Computed values

Task: estimate the r2SCAN+rVV10 result for La2Sc2Bi2P (I4/mmm).
Answer: unit cell volume 398.6 Å³ and number of formula units Z 2

Q: What does DFT (r2SCAN) give for BaSrAl6 (Amm2)?
A: The volume of the unit cell is 401.4 Å³, the number of atoms in the cell is 16 and the volume per atom is 25.09 Å³.

Q: What does MACE-MPA-0+D3(BJ) (machine-learned potential) give for triarsenic acid (P-1, #2)?
A: The cell volume V is 193.0 Å³ and the number of atoms in the cell is 18.

Task: estimate the DFT (r2SCAN) result for Co5Pt2Ni (R3m, #160).
Answer: conventional cell volume (hexagonal axes, 24 atoms) 292.4 Å³

Q: What does rVV10 give for C7H3F2N (P2_1/m, #11)?
A: The unit cell volume (Z = 2) is 292.5 Å³.

Task: estimate the r2SCAN+U result for Ba2Sr2Ni7GaV8O32 (P1, #1).
Answer: cell volume (52 atoms) 626.1 Å³ and volume per atom 12.04 Å³

Q: What does r2SCAN+rVV10 give for thortveitite-type magnesium pyroarsenate?
A: The unit cell volume (22 atoms) is 257.4 Å³.

Task: estimate the DFT-LDA result for K2H2S (C2/c, #15).
Answer: cell volume (20 atoms) 369.1 Å³

Task: estimate the DFT (r2SCAN) result for LaCoO3 (P4/mbm).
Answer: unit cell volume 110.1 Å³, number of atoms in the cell 10 and volume per atom 11.01 Å³

Task: estimate the DFT (PBEsol) result for CaZnGe (P6_3/mmc, #194).
Answer: cell volume V 126.2 Å³ and number of atoms in the cell 6

Task: estimate the DFT (PBE) result for InGaAlSb3 (P3m1, #156).
Answer: conventional cell volume (Z = 1) 191.8 Å³

Task: estimate the hybrid DFT (HSE06) result for HgAlSbSe (R3m, #160).
Answer: conventional cell volume (hexagonal axes) 351.3 Å³, number of atoms in the cell 12 and volume per atom 29.27 Å³

Task: estimate the DFT (PBE) result for Mn2Al (P6/mmm, #191).
Answer: unit-cell volume 38.91 Å³ and number of formula units Z 1

Q: What does MACE-MPA-0 (machine-learned potential) give for Mo3Ag (Pm-3m, #221)?
A: The volume of the unit cell is 63.76 Å³ and the number of atoms in the cell is 4.

Task: estimate the DFT (PBEsol) result for Pt2Te (P6_3/mmc, #194).
Answer: conventional cell volume 115.0 Å³, number of formula units Z 2 and volume per atom 19.17 Å³

Task: estimate the DFT (PBE) result for AuPdSn2 (P-3m1, #164).
Answer: unit-cell volume (4 atoms) 88.16 Å³